Simulation summary

formula & symmetry & theory & result \\
\hline
Au2CdSiS3Te & Cm & DFT (LDA) & cell volume (Z = 2) 352.9 Å³; volume per atom 22.06 Å³ \\
LiAgSr2Te2F2 & P-4m2 & DFT-HSE06 & unit-cell volume (Z = 1) 180.7 Å³; volume per atom 22.59 Å³ \\
rhombohedral Ti$_3$WCo$_8$ & #160 & EAM (force field) & conventional cell volume (hexagonal axes, 36 atoms) 468.7 Å³ \\
AgCuIn2Te4 & I-42m & DFT-PBEsol & unit cell volume (Z = 2) 500.0 Å³ \\